Simulation summary

formula, symmetry, case, functional, result, experiment
ordered Ga₀.₂₅Al₀.₇₅As, Cm, "neutral vacancy on the arsenic sublattice (V_As) (site 3 of 8), supercell size: 32 atoms", DFT (r2SCAN), mean outward shift of the defect site's first shell of neighbours -0.157 Å; largest shift of a host atom 0.568 Å, -
Ba₆Te₃Se₂S, C2/m, 300 K, r²SCAN+rVV10, frequency below which heat is carried (50%) 40 cm-1; frequency below which heat is carried (90%) 82 cm-1, -
CsBi₂Br₇, P1̄, -, r²SCAN+rVV10, formation energy -1.10 eV per atom, -
K₂PdF₆ (potassium hexafluoropalladate(IV)), P3̄m1, 300 K, DFT (r2SCAN), lattice thermal conductivity within one 100 nm grain (a) 1.0 W/(m K); lattice thermal conductivity within one 100 nm grain (b) 1.0 W/(m K); lattice thermal conductivity within one 100 nm grain (c) 0.93 W/(m K), -
C₁₂H₁₆FeN₂O₈, P1̄, -, r²SCAN+rVV10, energy above hull 149 meV/atom; cohesive energy 4.84 eV/atom; density 1.87 g/cm³, -
S (sulfur), C2/c, -, HSE06+D3, theoretical band gap 2.97 eV, S (Fddd): band gap 2.65 eV (direct)
Ta (tantalum), Fm3̄m, -, DFT (r2SCAN), density of states within about 0.2 eV of the Fermi level 1.107 states/eV per atom; mean Fermi velocity 5.853 10⁵ m/s, -
RbBeTiSe₃, P2₁/m, -, r²SCAN+rVV10, mean Bader basin volume (Rb) 26.9 Å³; mean Bader basin volume (Be) 2.3 Å³; mean Bader basin volume (Ti) 10.6 Å³; mean Bader basin volume (Se) 34.0 Å³, -